Computed values

According to r²SCAN+U, rhombohedral La3PuO6 (No. 148) has a volume of 18.1 Å³ per atom.

According to r²SCAN, hexagonal Zr4W3 (No. 191) has a density of states at the Fermi level with spin-orbit coupling of 0.81 per eV per atom and an E_coh with spin-orbit coupling of 6.41 eV/atom.